Calculated properties

r2SCAN+U+rVV10 run on Rb4VBr6 (R-3c) finished: energy above the hull (EAH) = 1 meV per atom, mass density = 3.81 g cm⁻³
r2SCAN meta-GGA run on orthorhombic Hf3RhSi3 (hafnium rhodium silicide) (Cmcm) finished: reflectivity (450 nm) = 47 %, reflectivity (550 nm) = 48 %, reflectivity (633 nm) = 49 %, reflectivity (650 nm) = 49 %